{"compound": "BaBi3", "space_group": "Pm-3m", "system": "(311) surface, 6.1 Å film", "method": "r²SCAN+SOC", "remark": "doubtful: it includes the strain energy of another functional's geometry", "surface energy [J/m²]": 0.37}